DFT results

When Ba2GaS5Sb (space group Cmc21, no. 36) is calculated with r2SCAN+rVV10, the average QTAIM charge of Ba is 1.49 e, the average QTAIM charge of Ga is 1.26 e, the average QTAIM charge of Sb is 1.29 e and the average QTAIM charge of S is -1.11 e.

We ran r2SCAN+U on Cl6MgNaTi (space group C2/c, no. 15) and found that its hull distance is 0.0 meV atom⁻¹ and its density ρ is 2.39 g/cm^3.

We ran r2SCAN+U on Cu2MgO8P2 (space group C2, no. 5) and found that its Neel temperature is 8.5 K, its mean-field critical temperature is 26 K and its paramagnetic Curie temperature θp is -11 K.

When O3RuTi (space group R-3, no. 148) is calculated with DFT (PBEsol), the minimum optical phonon frequency ω_min at the Γ point (imaginary modes negative) is 174.9 cm-1.

When the Nb vacancy in B-niobium pentoxide is calculated with r2SCAN with HSE06 band edges (remark: further charges may be stable), the unpaired-spin count for q = +3 is 0.00, the unpaired-spin count for q = +2 is 3, the unpaired-spin count for q = 0 is 1, the unpaired-spin count for q = -1 is 2 and the unpaired-spin count for q = -5 is 0.00.

We ran r2SCAN meta-GGA on Ca2K2O6Po (space group C2/m, no. 12) and found that its hull distance is 0.0 meV atom⁻¹, its cohesive energy of the solid is 4.31 eV/atom, its density ρ is 4.10 g/cm^3 and its formation energy with SOC is -1.963 eV/atom.

When Ge incorporated on the P sublattice in Ca4P8Sr (space group C2/m, no. 12) (4i site at (0.45, 0, 0.34)) is calculated with r2SCAN with HSE06 band edges (remark: further charges may be stable), the ε(-/+) − Ev is 0.15 eV and the Ec − ε(-/+) is 1.72 eV.

When the (101) CoNb4Si surface (space group P4/mcc, no. 124) (terminated by 2 Nb, with CoSi beneath) is calculated with r2SCAN meta-GGA, the work function Φ is 4.09 eV.

When the (100) AgBaBiS3 surface (space group P21/m, no. 11) (8.2 Å slab) is calculated with HSE06 hybrid DFT, the valence band maximum below the vacuum level is 5.36 eV.

We ran r2SCAN meta-GGA on As2CuGa3Se2 (space group P-4m2, no. 115) and found that its ratio of bulk to shear moduli (K/G) is 1.83, its speed of sound (longitudinal) is 4.75 km/s, its S-wave velocity VS is 2.67 km/s, its average sound speed v_avg is 2.97 km/s, its Debye temperature is 315 K and its theoretical minimum κL is 0.71 W/m-K.

We ran r2SCAN meta-GGA on FeHfIr4Zn2 (space group P4/mmm, no. 123) and found that its real part of the dielectric constant at a wavelength of 633 nm is 8.7 and its imaginary dielectric function ε2(633 nm) is 26.

We ran r2SCAN meta-GGA on Ge2Ni4Sc3Si2 (space group Immm, no. 71) and found that its colour parameter L* is 77, its redness (a*) is 0.00, its b* coordinate in CIELAB colour space is 3 and its colour coordinate C* (CIELAB) is 3.